Calculated properties

crystal	symmetry	theory	net magnetization [μB per atom]
Ta3Re	No. 71	r2SCAN meta-GGA	0.00